Simulation summary

[DFT (r2SCAN)] Eu₃Ge₅ [P6̄2m]: cell volume = 195.5 Å³, number of atoms in the cell = 8